We ran r2SCAN+rVV10 with HSE06 band edges on the rhombohedral B₆O(011̄2)/orthorhombic BiGaO₃(001) heterojunction and found that its ΔEv (B₆O relative to BiGaO₃) is 1.08 eV and its ΔEc (B₆O relative to BiGaO₃) is 0.941 eV.